| Compound | Space group | Case | lab value | Method | Remark | Result |
|---|---|---|---|---|---|---|
| tetragonal TiPtO4 | I4_1md, no. 109 | - | - | r2SCAN | - | cell volume per atom 10.7 Å3/atom |
| tetragonal BaLa2Mn2O7 | I4/mmm, no. 139 | - | - | r2SCAN+U | - | lightness in the CIE L*a*b* color space 36; CIE a* 6; CIELAB b* (+ yellow, − blue) 0.00; CIELAB chroma C* 6 |
| PdNiP | - | (100) film, about 14 Å thick (on the ordered crystal's own axes), with Mn for the outermost Ni | - | r2SCAN | - | DOS within ~0.2 eV of E_F 0.434 states/eV per atom; spin polarisation of the electronic states near the Fermi level -6.08 %; maximum atom-resolved spin moment 3.458 Bohr magnetons |
| trigonal CaBr2·6H2O | P321, no. 150 | - | - | r2SCAN+rVV10 | - | mean force-constant self-term for Ca 117 N/m; mean force-constant self-term for O 564 N/m; mean force-constant self-term for H 268 N/m; mean force-constant self-term for Br 43 N/m |
| tetragonal Y2TiInN | P4/mmm, no. 123 | - | - | SevenNet-0 (machine-learned potential) | - | VRH shear modulus G 41.62 GPa; Hill-averaged Young's modulus 109.7 GPa; elastic stiffness constant C11 167.7 GPa; elastic stiffness constant C12 42.95 GPa; elastic stiffness constant C13 73.77 GPa; elastic stiffness constant C33 202.1 GPa |
| monoclinic KNpO2(NO3)3 | C2/c, no. 15 | - | - | r2SCAN shifted to the HSE06 gap | - | long-wavelength limit of the optical refractive index n_∞ 1.65; clamped-ion dielectric permittivity ε(∞) 2.73; real refractive index (589 nm) 1.68; double refraction at long wavelengths 0.154; Δn(589 nm) 0.173; Abbe number (ν_d) 39 |
| monoclinic Pb2ScNbO6 (lead scandium niobate) | P2_1/c, no. 14 | - | - | r2SCAN | - | formation energy from the elements -2.51 eV/atom |
| monoclinic CrNb2O6 | C2/m, no. 12 | - | - | r2SCAN + SOC | - | Cr orbital magnetic moment (spin quantization axis along b) -0.027 Bohr magnetons; Nb orbital magnetic moment (spin quantization axis along b) -0.003 Bohr magnetons |
| Al6Ge5 | R-3c | Ge vacancy, site 18e at 0.35 0 0.25 | - | r2SCAN with HSE06 band edges | - | (3-/4-) defect level above the top of the valence band 0.77 eV; (3-/4-) defect level below the bottom of the conduction band 0.05 eV |
| TiP-type HfAs | P63/mmc | (10-10) surface | - | r2SCAN | - | vacuum work function 4.08 eV |
| hexagonal CoB (cobalt monoboride) | P-6m2, no. 187 | - | - | LDA | - | DOS within ~0.2 eV of E_F 0.393 states/eV per atom; average band velocity magnitude at E_F 2.321 10⁵ m/s |
| tetragonal LiCuAu2 | P4/mmm, no. 123 | - | - | r2SCAN | - | EFG tensor eigenvalue V_zz for Li -0.01 ×10²¹ V/m²; EFG tensor eigenvalue V_zz for Cu -1.18 ×10²¹ V/m²; asymmetry parameter η of the Cu EFG tensor 0.00; magnitude of e²qQ/h at the Cu site 6.26 MHz; max. NQR freq. (Cu) 3.13 MHz |
| CrCoSi | Pnma | - | - | r2SCAN | - | theoretical density 6.43 g/cc; energy relative to competing phases -62 meV/atom; E_coh per atom 4.68 eV/atom |
| tetragonal CaScIr | P4/nmm, no. 129 | - | - | r2SCAN | - | absorption cross section per unit volume of a small sphere in water from 400 to 700 nm 20 μm²/μm³; absorption cross section per unit volume of a small sphere in water from 700 to 1350 nm 4.7 μm²/μm³ |
| Ru2Pt3Ag | P4/mmm | on the lattice of Ru2Ni3Ag | - | r2SCAN | without LO-TO splitting | highest optical phonon frequency at Γ 306 cm⁻¹ |
| monoclinic AlYO3 | C2/m, no. 12 | - | - | PBEsol | - | CBM effective mass 0.43 m0 |
| tetragonal TaB2 (tantalum diboride) | I4_1/amd, no. 141 | - | TaB2 (P6/mmm): Debye temperature 545 K | r2SCAN | - | maximum phonon frequency 785 cm⁻¹; phonon band centre 454 cm⁻¹; Debye temperature from the first moment of the phonon density of states 871 K; width of the largest phonon bandgap 250 cm⁻¹; E_ZPE 84.5 meV/atom; mass-specific isochoric heat capacity at 298 K 0.244 J/(g K) |
| Ca2MgSn8 | P4/mmm | - | - | r2SCAN | - | cell volume per atom 27.0 Å3/atom |
| YNiPb | Pnma | - | - | r2SCAN | - | F_vib(50 K) 21 meV/atom; F_vib(100 K) 15 meV/atom; F_vib(200 K) -11 meV/atom; F_vib(298 K) -48 meV/atom; F_vib(600 K) -207 meV/atom; F_vib(1000 K) -478 meV/atom |
| orthorhombic Ag3NbSe2S2 | Cmm2, no. 35 | - | - | r2SCAN+rVV10 and r2SCAN | - | Fröhlich electron-phonon coupling parameter for holes 0.235; binding energy E_pol of a hole polaron 7.5 meV; polaron-renormalized hole effective mass 0.73 m0; average ħω_LO 32 meV |
| monoclinic CaPtInSn | C2/m, no. 12 | - | - | r2SCAN | metallic, and in good metals electrons carry most of the heat | B/G 1.98; longitudinal speed of sound 3.86 km/s; S-wave velocity V_S 2.12 km/s; mean sound speed 2.36 km/s; Debye temp. 249 K; minimal lattice thermal conductivity (k_min) 0.56 W/mK |
| tetragonal HgZnTe2 | P-4m2, no. 115 | Li substitutional on Hg | - | HSE06 | - | (0/-) defect level above the top of the valence band 0.02 eV; (0/-) defect level below the bottom of the conduction band 0.95 eV |
| tetragonal La2MgPd3Zn4 | P-4m2, no. 115 | - | - | r2SCAN | - | bulk elastic modulus 84 GPa |
| tetragonal La2YCBi | P4/mmm, no. 123 | - | - | r2SCAN+rVV10 | - | absorptive part of the interband relative permittivity at 0.5 eV 13; absorptive part of the interband relative permittivity at 0.75 eV 21; absorptive part of the interband relative permittivity at 1 eV 25; absorptive part of the interband relative permittivity at 1.25 eV 19; absorptive part of the interband relative permittivity at 1.5 eV 11; absorptive part of the interband relative permittivity at 2 eV 6.0 |
| NiSbTe | P21/c | - | - | r2SCAN | - | interband ε_2 averaged over 800–2500 nm 28 |
| cubic Mg4B6O13 | I-43m, no. 217 | - | - | r2SCAN | - | cell volume per atom 9.1 Å3/atom |
| Al5As4Sb | R3m | - | - | PET-OMAD-S (machine-learned potential) | - | lowest zone-center optical phonon frequency (negative if imaginary) 42.57 cm⁻¹ |
| tetragonal Sr2Cu4ZnGe3 | P-4m2, no. 115 | - | - | r2SCAN | - | magnitude of e²qQ/h at the Zn site 6.91 MHz; max. NQR freq. (Zn) 2.07 MHz |
| orthorhombic Fr2PtS2 | Immm, no. 71 | - | - | r2SCAN+rVV10 | - | formation energy from the elements -1.05 eV/atom |
| tetragonal V2CoAl | I4/mmm, no. 139 | - | - | r2SCAN | - | interband ε_2 averaged over 800–2500 nm 39 |
| Ta4Mo | R-3m | - | - | PBEsol | - | lowest zone-center optical phonon frequency (negative if imaginary) 126.2 cm⁻¹ |
| monoclinic AgZnAsS3 | Cc, no. 9 | negative charge carriers (e⁻) | - | r2SCAN + SOC | - | Seebeck coefficient α for a doping density of 1e+18/cm³ at 300 K -521 μV K⁻¹; Seebeck coefficient α for a doping density of 1e+19/cm³ at 300 K -332 μV K⁻¹; Seebeck coefficient α for a doping density of 1e+20/cm³ at 300 K -188 μV K⁻¹; Seebeck coefficient α for a doping density of 1e+21/cm³ at 300 K -81 μV K⁻¹ |